At the r2SCAN level, NpO₆TeTl (P1) shows a VB1–VB2 splitting of 0.46 eV.